Computed values

When ordered Sn0.875Si0.125 (I-42m) is calculated with r2SCAN meta-GGA, the formation energy is 0.22 eV/atom.
When Au36Cs35 (Pmm2) is calculated with r2SCAN meta-GGA, the formation energy is -0.36 eV/atom.
When MgMnB4 (P6/mmm) is calculated with r2SCAN meta-GGA, the formation energy is -0.25 eV/atom.
When CsNaAg2I4 (I222) is calculated with r2SCAN+rVV10, the formation energy is -0.89 eV/atom.
We ran r2SCAN meta-GGA on As3Os (Im-3) and found that its formation energy is -0.10 eV/atom.
We ran DFT (PBEsol) on Ba4Bi2CdN2Sr (Cmmm) and found that its formation energy is -0.77 eV/atom.
We ran r2SCAN meta-GGA on C4TaTi3 (Pm-3m) and found that its formation energy is -0.96 eV/atom.
When Pt4AgTi4Cu (Pmm2) is calculated with MACE-MPA-0 (machine-learned potential), the formation energy is -0.63 eV/atom.
We ran TM on CuPtSc (I4mm) and found that its formation energy is -0.65 eV/atom.
As measured, Ba2TiO4 (P21/c) has a formation enthalpy of -538 kcal/mol (298 K). When monoclinic barium orthotitanate is calculated with MACE-MPA-0 (a learned potential that was trained on PBE), at its own relaxed structure and not DFT's, the formation energy is -2.95 eV/atom.
When Cr3ZnN (P-4m2) is calculated with r2SCAN meta-GGA, the formation energy is -0.31 eV/atom.
When NiPTe (Pmn21) is calculated with r2SCAN meta-GGA, the formation energy is -0.17 eV/atom.
We ran r2SCAN meta-GGA on In4MgZr5 (P4/mmm) and found that its formation energy is -0.33 eV/atom.
We ran DFT (PBEsol) on Mn6FeGaC2 (Fm-3m) and found that its formation energy is -0.03 eV/atom.
We ran r2SCAN meta-GGA on Bi3MgO8Zn2 (P-1) and found that its formation energy is -1.51 eV/atom.
When ordered BaScAgS2Te0.5Se0.5 (Amm2) is calculated with rMS-RPBEl, the formation energy is -1.40 eV/atom.
We ran PET-OMat-S (machine-learned potential) on Mo2NiRu3 (P3m1) and found that its formation energy is 0.09 eV/atom.
When AlTi2Zr3 (P4/mmm) is calculated with PET-OMat-S (machine-learned potential), the formation energy is -0.10 eV/atom.
When Bi2O4Sr (R-3m) is calculated with r2SCAN+U, the formation energy is -1.88 eV/atom.
When Al15Rh7Ti8 (Imm2) is calculated with r2SCAN meta-GGA, the formation energy is -0.83 eV/atom.
When Hf8MoV (P2_1/m) (2 + 2 superlattice) is calculated with r2SCAN meta-GGA, the formation energy is 0.06 eV/atom.
When CoFe3N4 (P-43m) is calculated with r2SCAN meta-GGA, the formation energy is -0.05 eV/atom.
When SnGe3Te4 (R3m) is calculated with r2SCAN+rVV10, the formation energy is -0.09 eV/atom.
We ran r2SCAN meta-GGA on Al3RhSn2Y3 (P-62m) and found that its formation energy is -0.83 eV/atom.
We ran r2SCAN meta-GGA on CoNiScSi2 (I-4m2) and found that its formation energy is -0.76 eV/atom.
We ran HSE06 hybrid DFT on CaAgO2 (C2/m) and found that its formation energy is -1.53 eV/atom.
We ran r2SCAN+U on F8NiPd2 (C2/m) and found that its formation energy is -1.64 eV/atom.
When AgF3Zn (Pm-3m) is calculated with RPA@r2SCAN, the formation energy is -1.94 eV/atom.
When Rh2SrZn (R-3m) is calculated with vdW-DF-cx (remark: doubtful: it includes the strain energy of another functional's geometry), the formation energy is -0.23 eV/atom.
We ran r2SCAN+rVV10 on C11H13NO3S (P-1) and found that its formation energy is -0.24 eV/atom.
When ordered HfNiSn0.5Ge0.5 (Pm) is calculated with r2SCAN meta-GGA, the formation energy is -0.72 eV/atom.
We ran r2SCAN+U on Bi2NiO6Pb (R3) and found that its formation energy is -1.21 eV/atom.